At the DFT-r2SCAN level, BaRh2SnGe [#107] shows a ΔE_f of -0.7 eV/atom.
At the r2SCAN+SOC level, V2WGe2Si4 [C222] (remark: doubtful: it includes the strain energy of another functional's geometry) shows a ΔE_f of -0.2 eV/atom.
At the r2SCAN+SOC level, Nb3B2 [#127] shows a ΔE_f of -0.7 eV/atom.
According to DFT-r2SCAN, MnNiRhGa [#216] has a ΔE_f of -0.5 eV/atom.
According to DFT-r2SCAN, Y2AgZn4Al3 [#115] has a ΔE_f of -0.4 eV/atom.
According to DFT-PBEsol, TlScCl2F4 [#12] has a ΔE_f of -2.4 eV/atom.
At the r2SCAN+rVV10 level, ordered CdTe0.25S0.75 [#160] shows a ΔE_f of -0.7 eV/atom.
At the r2SCAN+rVV10 level, BaSr2Ni [#63] shows a ΔE_f of 0.1 eV/atom.